Simulation summary

YMgIn (No. 194) by r²SCAN → states at the Fermi level 0.18 per eV per atom